Simulation summary

At the PBEsol level, O₅Ta₂ (I4/mmm, #139) shows a unit cell volume (Z = 2) of 264.0 Å³ and a volume per atom of 18.86 Å³.

At the MACE-MPA-0 (machine-learned potential) level, Be2Hg3S4Se (Imm2) shows a unit cell volume (20 atoms) of 437.2 Å³.